Simulation summary

Nb₃MnSi₂Sn₂ (space group P6̄m2) by PBEsol → unit cell volume 284.3 Å³, number of formula units Z 2, volume per atom 17.77 Å³
Rh₅Mg (space group P6̄2m) by LDA → unit cell volume 81.50 Å³, number of formula units Z 1
FeV4O12 (space group P1) by r²SCAN+U → volume of the conventional unit cell 236.5 Å³, number of atoms in the cell 17
Ir₄Ce₂LiSi₃ (space group P4̄m2) by r2SCAN → cell volume V 169.8 Å³, number of formula units Z 1
Ni₄CuO₅ (space group C2/m) by r2SCAN → volume of the unit cell 365.6 Å³, number of formula units Z 4, volume per atom 9.140 Å³
potassium hexafluorobismuthate (KBiF₆) (space group P312) by HSE06 → unit-cell volume (8 atoms) 169.1 Å³, volume per atom 21.14 Å³
PtAu4Ag (space group Cmc21) by PET-OMAD-S (machine-learned potential) → unit cell volume (24 atoms) 396.1 Å³
NbOF (space group R3̄m) by r2SCAN → volume of the conventional unit cell (hexagonal axes) 232.0 Å³, number of formula units Z 6
InNiSn (space group F-43m) by WC → volume of the unit cell 231.7 Å³, number of formula units Z 4, volume per atom 19.31 Å³
ScYOsMg (space group F-43m) by PBE → conventional cell volume 326.9 Å³, number of atoms in the cell 16, volume per atom 20.43 Å³
Cu₃Li₂NaCl₆ (space group P31m) by PET-OMat-S+D3(BJ) (machine-learned potential) → cell volume 242.2 Å³, number of atoms in the cell 12
calcium neptunate (CaNpO₄) (space group C2/m) by r2SCAN → unit-cell volume (Z = 2) 152.8 Å³, volume per atom 12.73 Å³
W3SeO12 (space group C2) by r2SCAN → unit cell volume 352.2 Å³, number of formula units Z 2
Ba₃NP (space group Pm3̄m) by PBE+D3(BJ) → volume of the conventional unit cell (Z = 1) 158.9 Å³
Mn₃CaNa₂Si₆O₁₈ (space group P1) by r²SCAN+U → cell volume V 343.8 Å³, number of atoms in the cell 30, volume per atom 11.46 Å³
ScFe2BiO6 (space group R3) by PBEsol → cell volume (hexagonal axes, 30 atoms) 327.9 Å³